DFT results

At the r2SCAN level, Cs$_2$AlBS$_4$ (#2) shows a net magnetic moment of 0.00 μB/formula unit.
According to optPBE-vdW, BaCaMnCoO$_5$ (#139) (remark: another spin order may be lower) has a net magnetic moment of 4.91 μB/formula unit.
According to r2SCAN, NaSrHfTaO$_6$ (#7) has a net magnetic moment of 0.00 μB/formula unit.
At the r2SCAN level, RbZnF$_3$ (#194) shows a net magnetic moment of 0.00 μB/formula unit.
According to r2SCAN, Heusler Pd$_2$TiIn has a net magnetic moment of 0.00 μB/formula unit.
At the r2SCAN level, Cs$_3$Ir$_2$O$_8$ (#166) (remark: the magnetic order is undecided) shows a net magnetic moment of 3.00 μB/formula unit.
According to r2SCAN, Nb$_6$Mn$_6$Ge$_4$BAs (#189) has a net magnetic moment of 0.00 μB/formula unit.
According to rSCAN, Ba$_3$Fe$_2$SnO$_9$ (#164) has a net magnetic moment of 7.99 μB/formula unit.
At the r2SCAN level, Y5W2O12 (C2/m) (remark: the magnetic order is undecided) shows a net magnetic moment of 0.00 μB/formula unit.
At the r2SCAN level, Cu$_3$AsS$_2$ (#44) shows a net magnetic moment of 0.00 μB/formula unit.
According to r²SCAN+rVV10, NbNi$_4$ (#166) (remark: another spin order may be lower) has a net magnetic moment of 2.62 μB/formula unit.
According to PBEsol, HfTaCr2C4 (R-3m) (remark: another spin order may be lower) has a net magnetic moment of 2.92 μB/formula unit.
At the r2SCAN level, RbNa(NO$_3$)$_2$ (#5) shows a net magnetic moment of 0.00 μB/formula unit.
At the LDA level, Ni$_3$Rh (#221) shows a net magnetic moment of 2.47 μB/formula unit.
According to r2SCAN, Y$_3$Mg$_3$NiSi$_2$ (#189) has a net magnetic moment of 0.00 μB/formula unit.
At the r²SCANh level, SmTiO2N (Pc) (remark: 4f moments left out) shows a net magnetic moment of 0.00 μB/formula unit.
At the r2SCAN level, MnHf$_2$TaN$_5$ (#5) shows a net magnetic moment of 0.00 μB/formula unit.
According to r2SCAN, V2Mn3Al (P4/mmm) has a net magnetic moment of 4.35 μB/formula unit.
According to r²SCAN+rVV10, Nowotny–Juza LiZnN has a net magnetic moment of 0.00 μB/formula unit.
According to r²SCAN+rVV10, Cs$_3$TaTe$_4$ (#217) has a net magnetic moment of 0.00 μB/formula unit.
According to rev-vdW-DF2, NbBr$_2$F (#12) has a net magnetic moment of 0.00 μB/formula unit.
According to r2SCAN, MoBAs (#65) has a net magnetic moment of 0.00 μB/formula unit.
According to r²SCAN+U+rVV10, CuVBr$_4$ (#2) has a net magnetic moment of 2.00 μB/formula unit.
According to r²SCANh, CsKNaSb (#160) has a net magnetic moment of 0.00 μB/formula unit.